DFT results

At the r2SCAN level, Ti3InB [Pm-3m] shows a mean atoms-in-molecules (AIM) basin volume for Ti of 11.6 Å3, a mean atoms-in-molecules (AIM) basin volume for In of 29.5 Å3 and a mean atoms-in-molecules (AIM) basin volume for B of 16.4 Å3.
At the HSE06 level, a Co<sub>Mg</sub> center in SrMgSbF [P4/nmm] shows an E(0/-) - E<sub>VBM</sub> of 0.97 eV and an E<sub>CBM</sub> - E(0/-) of 0.71 eV.
According to r²SCAN shifted to the HSE06 gap, FrNaH<sub>2</sub> [P4/nmm] has a RI (long-wavelength limit) of 1.75, a clamped-ion dielectric permittivity ε(∞) of 3.07, a 589 nm refractive index of 1.81, a birefringence Δn at long wavelengths of 0.007, a birefringence value (Δn) at λ = 589 nm of 0.007 and an Abbe number (ν<sub>d</sub>) of 17.
At the r2SCAN level, CrNiIr6 [P4/mmm] shows an average Cr spin magnetic moment within the atomic sphere of 2.27 Bohr magnetons.
At the r2SCAN level, LaZrAs<sub>2</sub> [R-3m] shows a D(E) averaged from about 0.2 eV below to about 0.2 eV above E<sub>F</sub> of 0.432 states/eV per atom and a mean Fermi speed of 5.635 10⁵ m/s.
At the r2SCAN level, Y<sub>3</sub>Zn<sub>4</sub>Si<sub>4</sub>(121) [Immm] shows a work function φ of 3.86 eV.
According to r2SCAN, ScCrN<sub>2</sub> [R-3m] has a modulus of rigidity (G) of 186 GPa, a Young modulus of 444 GPa, a Poisson's ratio ν of 0.19, a density of 5.21 g cm⁻³, a bulk modulus B of 238 GPa and a universal anisotropy index (5G_V/G<sub>R</sub> + K<sub>V</sub>/K<sub>R</sub> − 6) of 0.03.
According to r2SCAN, U<sub>3</sub>Fe<sub>4</sub>Ge<sub>4</sub> [Immm] has a net spin moment of 0.21 Bohr magnetons per atom.
According to r²SCAN+rVV10, HfN(100) [Fm-3m]/Na(100) [Im-3m] has a W<sub>sep</sub> of 0.642 J/m^2, a smallest cross-interface atomic separation of 2.60 Å and a work function of HfN minus that of Na of -0.551 eV.
According to r²SCAN+rVV10, RbBaAg<sub>2</sub>Te<sub>4</sub> [I4mm] has an ε<sub>2</sub>^inter(0.5 eV) of 11, an ε<sub>2</sub>^inter(0.75 eV) of 3.2, an ε<sub>2</sub>^inter(1 eV) of 1.5, an ε<sub>2</sub>^inter(1.25 eV) of 0.82, an ε<sub>2</sub>^inter(1.5 eV) of 0.93 and an ε<sub>2</sub>^inter(2 eV) of 0.48.
According to r2SCAN, Pd<sub>5</sub>Pt<sub>2</sub>Al [Pbam] has a σ<sub>abs</sub>/V for a small spherical nanoparticle in water at λ = 400–700 nm of 15 μm²/μm³ and a σ<sub>abs</sub>/V for a small spherical nanoparticle in water at λ = 700–1350 nm of 3.0 μm²/μm³.
At the r²SCAN+rVV10 level, KAlSiS<sub>4</sub> [I-4] shows a maximum phonon frequency of 572 cm-1, a highest Γ-point LO phonon wavenumber of 572 cm-1, a mean phonon frequency of 261 cm-1, a Debye temperature from the first moment of the phonon density of states of 500 K, a width of the widest forbidden frequency range between phonon bands of 20 cm-1 and a zero-point vibrational energy of 48.5 meV atom⁻¹.